Computed values

ZrOSe (P4/nmm) by r²SCAN+rVV10 → volume 17.0 Å^3/atom
molybdenum tetrafluoride (MoF4) (I4/mmm) by r²SCAN+U+rVV10 → volume 12.5 Å^3/atom